* PaOs2 in C2221: r²SCAN v_F 1.27 10⁵ m/s